sodium iron zinc arsenide (Na2FeZnAs2) (P-4m2) by GGA-PBEsol (remark: not the ground state) => volume of the conventional unit cell (6 atoms) 112.9 Å³, volume per atom 18.81 Å³
ZnAg2SiTe4 (I-42m) by r2SCAN+rVV10 => volume of the conventional unit cell 470.7 Å³, number of formula units Z 2
intermetallic BaMgPb11 (C2/m) by r2SCAN+rVV10 => volume of the conventional unit cell (26 atoms) 822.6 Å³
manganese hafnium tungsten oxide (Mn2HfWO8) (Cmmm) by PET-OMat-S (machine-learned potential) (remark: not the ground state) => volume of the conventional unit cell (Z = 2) 288.1 Å³
mercury tin arsenide (HgSn2As2) (R-3m) by r2SCAN+rVV10 => volume of the conventional unit cell (hexagonal axes, 15 atoms) 380.6 Å³
Ga4NPAs2 (Pmm2) by PBE+D3(BJ) => volume of the conventional unit cell 170.7 Å³, number of formula units Z 1
calcium gold arsenide (CaAu2As2) (I4/mmm) by r²SCAN => volume of the conventional unit cell 211.6 Å³, number of formula units Z 2, volume per atom 21.16 Å³
intermetallic Ca2Au2Al (C2/m) by r²SCAN => volume of the conventional unit cell 468.0 Å³, number of formula units Z 4
intermetallic WRh3 (P63/mmc) by r²SCAN => volume of the conventional unit cell (Z = 2) 112.3 Å³
cubic double perovskite BiBaO3 by revTPSS => volume of the conventional unit cell (Z = 8) 674.7 Å³, volume per atom 16.87 Å³
chalcopyrite CdGeAs2 (I-42d) by GGA-PBEsol => volume of the conventional unit cell 401.0 Å³, number of formula units Z 4, volume per atom 25.06 Å³
barium zinc sulfide (BaZnS2) (R-3m) by rMS-RPBEl => volume of the conventional unit cell (hexagonal axes, 12 atoms) 463.4 Å³